Computed values

With r²SCAN, we obtain for phosphorus at an interstitial site (P(i)) in V8C7 in P4_332, No. 212 a binding energy of a single interstitial P atom of -2.65 eV, a volume occupied by a single inserted P atom of 10.4 Å^3 and a change in total magnetic moment of the cell on adding one P atom of 0.00 μB.